First-principles data

Cd$_3$BN$_3$ in P4/mmm, #123 / SevenNet-l3i5 (machine-learned potential) / unit cell volume: 98.54 Å³ / number of formula units Z: 1
Sr-Ir-Zn compound Sr$_3$Ir$_2$Zn$_3$ in Cmcm, #63 / r2SCAN / cell volume (Z = 4): 774.1 Å³ / volume per atom: 24.19 Å³
Co-Au-Ag-Cd compound CoAu$_3$AgCd$_3$ in P4mm, #99 / PET-OMat-S (machine-learned potential) / cell volume: 144.9 Å³ / number of formula units Z: 1
SnGeO4 in P21212 / rigid-ion Morse (force field) / cell volume V (12 atoms): 126.6 Å³
LiCoF$_4$ (lithium cobalt fluoride) in Cmmm, #65 / HSE06 / volume of the conventional unit cell: 128.5 Å³ / number of formula units Z: 2 / volume per atom: 10.71 Å³
Ag-Au-Bi compound AgAuBi in P4/nmm, #129 / r2SCAN / unit-cell volume: 132.8 Å³ / number of formula units Z: 2
Zr$_3$O$_7$ in P2$_1$/c, #14 / r2SCAN+rVV10 / volume of the conventional unit cell: 434.0 Å³ / number of atoms in the cell: 40
Sc$_2$B$_2$S in P$\bar{6}$m2, #187 / r2SCAN / unit cell volume (Z = 1): 64.70 Å³ / volume per atom: 12.94 Å³
ZrRh2 in P63/mmc / r2SCAN+rVV10 / unit cell volume (6 atoms): 95.67 Å³
Cs$_2$SBrF$_6$ in Fm$\bar{3}$m, #225 / PBEsol / cell volume: 849.9 Å³ / number of formula units Z: 4
CaAl$_2$As$_2$ (calcium aluminum arsenide) in R$\bar{3}$m, #166 / r2SCAN / unit-cell volume (hexagonal axes, Z = 3): 349.3 Å³ / volume per atom: 23.29 Å³
PbGeSi in Cm, #8 / PBEsol / conventional cell volume: 645.8 Å³ / number of formula units Z: 8